Computed values

When Ca3Ga2O6 (space group #139) (under 9 GPa) is calculated with DFT (PBEsol), the lowest q = 0 optical phonon frequency ν_opt (minus sign if imaginary) is 95.37 cm-1, the one-third of the trace of the high-frequency dielectric tensor is 4.059 and the static refractive index n(0) averaged over directions is 2.015.
When V4Nb (space group #166) (under 12 GPa) is calculated with DFT (PBEsol), the lowest q = 0 optical phonon frequency ν_opt (minus sign if imaginary) is 177.0 cm-1.
When Ti3Mn (space group #71) (under 4.5 GPa) is calculated with hybrid DFT (HSE06), the lowest q = 0 optical phonon frequency ν_opt (minus sign if imaginary) is 93.06 cm-1.
When anatase HfO2 is calculated with PET-OMAD-S (machine-learned potential), the lowest q = 0 optical phonon frequency ν_opt (minus sign if imaginary) is 107.7 cm-1.
We ran DFT (PBEsol) on Sc2In2YN5 (space group #166) and found that its lowest q = 0 optical phonon frequency ν_opt (minus sign if imaginary) is 80.76 cm-1.
We ran DFT (PBEsol) on HfNi6Sn (space group #187) and found that its lowest q = 0 optical phonon frequency ν_opt (minus sign if imaginary) is 89.21 cm-1, its ab-plane electron-phonon resistivity at 300 K is 47.57 micro-ohm cm, its c-axis electron-phonon resistivity at 300 K is 13.99 micro-ohm cm, its electron-phonon coupling strength λ is 0.174 and its electron mean free path λ (300 K) is 7.933 nm.
We ran DFT (r2SCAN) on NbMo4 (space group #166) and found that its lowest q = 0 optical phonon frequency ν_opt (minus sign if imaginary) is 206.9 cm-1.
When GeSiCSn (space group #9) (under 2.5 GPa) is calculated with hybrid DFT (HSE06), the lowest q = 0 optical phonon frequency ν_opt (minus sign if imaginary) is 101.4 cm-1.